Calculated properties

simple cubic arsenic by r2SCAN+rVV10 => cell volume V 19.60 Å³, number of atoms in the cell 1
Ga4GeO7 (Pmn21) by DFT (r2SCAN) => volume of the unit cell (Z = 2) 345.4 Å³